Simulation summary

According to r²SCAN+rVV10 with HSE06 band edges, Ba2Ge2Te5 in Pna21 has a n type limit below conduction band of -0.13 eV.
At the r²SCAN with HSE06 band edges level, NbCuO3 in P21/c, No. 14 shows a n type limit below conduction band of 1.12 eV.